Computed values

When Cu₂HfS₃ (C2/m) is calculated with r²SCAN, the elastic constant (C11) is 133 GPa, the elastic constant (C12) is 45.5 GPa, the elastic constant (C13) is 42.0 GPa, the elastic constant (C22) is 133 GPa, the elastic constant (C23) is 35.2 GPa and the elastic constant (C33) is 69.4 GPa.

When Sr2ZnTaO6 (P21/c) is calculated with r²SCAN, the nearest neighbours (Ta–O) is 1.97 Å, the nearest neighbours (Zn–O) is 2.04 Å and the nearest neighbours (Sr–O) is 2.56 Å.

When Fe₈Al₂Si (C2/m) is calculated with GGA-PBEsol, the lowest optical phonon at the zone centre (negative if imaginary) is 148.9 cm⁻¹.

When Pd2Pt3 (I4/mmm) is calculated with r²SCAN, the calculated band gap is 0.00 eV.

When Ti₅N₂ (C2/c) is calculated with r2SCAN+DMFT at 600 K with no U on the anions, paramagnetic, from the conductivity under 0.5 eV, the plasma energy of the conductivity under 0.5 eV by DMFT is 3.18 eV.

We ran HSE on ZnAu2F8 (P4/mcc) and found that its calculated band gap is 3.74 eV.

We ran r²SCAN on the random-alloy phase of ScMnₓAg₁₋ₓGe (x = 0.5) (P6̄2m) and found that its mixing energy is 14.1 meV/atom, its interaction parameter is 0.169 eV per shared site, its density is 6.16 g/cm³ and its volume above Vegard's law is 0.3 %.

We ran HSE on the hydrogen interstitial in BaY₂Si₂O₇F₂ (P1̄) and found that its transition level above valence band (+1/-1) is 4.21 eV and its transition level below conduction band (+1/-1) is 2.72 eV.

We ran HSE on Lu₆TeO₁₂ (R3̄) and found that its volume is 12.9 Å³ per atom.

When FrNa₂AsTe₄ (I4̄2m) is calculated with GGA-PBEsol, the volume is 38.8 Å³ per atom.

When ordered In₀.₆₂₅Ga₀.₃₇₅Te₀.₅Se₀.₅ (P3m1) is calculated with r2SCANh (remark: doubtful: the cell may not be fully relaxed), the calculated smallest direct gap is 0.787 eV.

We ran r²SCAN on V5Te4 (C2/m) (at 600 K) and found that its cubic forces at classical thermal displacements percent of harmonic is 23, its four phonon percent of heat carrying phonons scattering is 7 and its tunnelling percent of conductivity is 3.

When La₅Bi₂O₁₂ (C2/m) is calculated with r²SCAN, the colour CIELAB (L*) is 46, the colour CIELAB (a*) is -2, the colour CIELAB (b*) is -3 and the colour CIELAB (C*) is 3.

When LaCoNiAs₂ (P4/nmm) is calculated with r²SCAN, the bulk modulus is 130 GPa.

When La₂Pd₂AsPO₂ (P4mm) (calculated at 300 K) is calculated with r²SCAN, the frequency below which heat is carried (50%) is 57 cm-1 and the frequency below which heat is carried (90%) is 332 cm-1.

When MgMnTeSe (Pmm2) is calculated with PBEsol+DMFT, the largest lasting moment of a d shell in the paramagnet is 4.800 μB and the largest instantaneous moment of a d shell is 4.821 μB.

We ran r2SCAN+rVV10 and r2SCAN on SrCaS2 (R-3m) and found that its electron Frohlich coupling is 1.60, its electron polaron binding is 65 meV, its electron polaron mass is 0.58 m_e, its hole Frohlich coupling is 2.10, its hole polaron binding is 86 meV and its hole polaron mass is 1.2 m_e.

When CeTh₃O₈ (Pm3̄m) is calculated with r2SCAN+SOC, the r2SCAN gap with the coupling is 2.01 eV.

When SrHfO3 (Imma) is calculated with r²SCAN, the percent change of axes for 1 percent of volume (a) is 0.36, the percent change of axes for 1 percent of volume (b) is 0.38 and the percent change of axes for 1 percent of volume (c) is 0.26.

We ran PBEsol+SOC on ZrIrCoAl (F4̄3m) and found that its calculated band gap is 0.00 eV.

We ran r²SCAN on Ni₃Sn (P6₃/mmc) and found that its lattice constant a is 5.246 Å, its lattice constant c is 4.206 Å, its density is 9.767 g/cm³, its mean distance to the nearest neighbour is 2.539 Å and its mean distance from Sn to its 12 nearest neighbours is 2.627 Å. As measured, Ni3Sn (P63/mmc) has a = 5.295 Å (LT, XRD).

We ran r²SCAN on Ni₇Ge₃ (C2/m) and found that its nearest neighbours (Ni–Ge) is 2.37 Å.

When ordered VS₀.₅Te₁.₅ (P3̄m1) is calculated with HSE, the magnetic moment is 0.35 μB per atom.

We ran HSE on the (112) surface of Ag2HgSiTe4 (I-42m) (ending in Te over Ag2HgSi, from the bulk band edges) and found that its surface electron affinity is 5.35 eV.